We ran HSE06 on monoclinic Pb4S3Te [C2/m] (-0.75% uniaxial deformation along [100]) and found that its first-shell Te bond distance (max.) is 3.188 Å and its mean lateral strain ε_lat is 0.257 %.